Calculations on Ti₂CN (space group Cmc2₁, #36) with PBEsol+DMFT yield a coefficient of the T-linear term in the electronic heat capacity of 7.136 mJ/(mol K²).
With r2SCAN+rVV10, we obtain for amorphous SiN₀.₅₃₈ (mass density 2.403 g cm⁻³) (remark: a learned potential made the glass) a vibrational entropy at room temperature of 1.76 k_B per atom and a vibrational zero-point energy of 85.9 meV/atom.
With r²SCAN, we obtain for SnAl₅Sr₄Ba (space group P-6m2, #187) an E_above_hull of 30 meV/atom, a cohesive energy of 3.17 eV/atom, a density of states at the Fermi level of 0.38 per eV per atom, a band value of the electronic specific heat coefficient of 9.7 mJ/(mol K²), a theoretical density of 3.75 g/cm3 and an energy of formation including the spin-orbit interaction of -0.401 eV/atom.
Experiment gives CaTiO3 (Pnma) a linear thermal expansion coefficient of 13.04 10⁻⁶/K (298 to 773 K) and a heat capacity of 97.69 J/(mol K) (298 K). Experiment gives CaTiO3 (orthorhombic perovskite, Pnma) a Grüneisen parameter of 1.7 (293 K). Experiment gives CaTiO3 (perovskite, Pnma) a standard entropy of 22.4 cal/(mol K) (298.15 K). With GGA-PBEsol, we obtain for CaTiO3 (space group R-3) an orientation-averaged linear thermal expansion coefficient αL(300 K) of 7.161 ppm/°C, a Grüneisen constant γ at room temperature of 1.161, a Cp at room temperature of 96.75 J/(mol K) and an entropy at 298.15 K of 89.55 J/(mol K).
Calculations on Cu₂SiO₆Se (space group P-1, #2) with PET-OMat, harmonic, at constant volume, on a structure that the potential relaxed and DFT didn't yield a harmonic vibrational heat capacity at T = 298 K using a machine-learning force field (MLFF) of 186 J/(mol K).
Calculations on Ag₃Ni₅ (space group Fmmm, #69) (-1.2% [100] uniaxial strain) with PBEsol+DMFT yield a coefficient of the T-linear term in the electronic heat capacity of 128.56 mJ/(mol K²).
With r²SCAN, we obtain for Fe3Pt (space group I4/mmm) an E_above_hull of 53 meV/atom, a cohesive energy of 5.07 eV/atom, a density of states at the Fermi level of 0.68 per eV per atom, a band value of the electronic specific heat coefficient of 6.44 mJ/(mol K²), a theoretical density of 11.45 g/cm3 and an energy of formation including the spin-orbit interaction of -0.152 eV/atom.
With r²SCAN, we obtain for PbSc₃C (space group Pm-3m, #221) a heat capacity Cv at 50 K of 26.0 J/(mol K), a heat capacity Cv at 100 K of 60.5 J/(mol K), a heat capacity Cv at 200 K of 95.0 J/(mol K), a heat capacity Cv at 298 K of 108.5 J/(mol K), a heat capacity Cv at 600 K of 120.0 J/(mol K) and a heat capacity Cv at 1000 K of 123.0 J/(mol K).
Calculations on the (110) surface of NbPdZn2 (space group P4/mmm) (6.1 Å film) with PBEsol+DMFT yield a coefficient of the T-linear term in the electronic heat capacity of 7.688 mJ/(mol K²).
Calculations on Au₄AgCu₅ (space group P4/mmm, #123) with r²SCAN yield an E_above_hull of 35 meV/atom, a cohesive energy of 3.62 eV/atom, a density of states at the Fermi level of 0.28 per eV per atom, a band value of the electronic specific heat coefficient of 6.6 mJ/(mol K²), a theoretical density of 13.89 g/cm3 and an energy of formation including the spin-orbit interaction of -0.031 eV/atom.
Calculations on amorphous In₃₁.₇Si₆.₉O₆₁.₄ with r2SCAN+rVV10 (remark: a learned potential made the glass) yield a vibrational entropy at room temperature of 2.53 k_B per atom and a vibrational zero-point energy of 68.7 meV/atom.
Calculations on Ti₂PbBaO₆ (space group Pmm2, #25) with GGA-PBEsol yield a wavenumber of the lowest-lying optical phonon at the Brillouin zone centre (negative if imaginary) of 59.45 cm⁻¹, an orientation-averaged linear thermal expansion coefficient αL(300 K) of 4.808 ppm/°C, a Grüneisen constant γ at room temperature of 0.467, a Cp at room temperature of 203.8 J/(mol K) and an entropy at 298.15 K of 232.7 J/(mol K).